crystal & theory & remark & interfacial work of separation [J m⁻²] \\
\hline
cubic Xe(100) covered by body-centered cubic Nb(100) & r2SCAN+rVV10 & this method failed a lab check: work of separation & 0.193 \\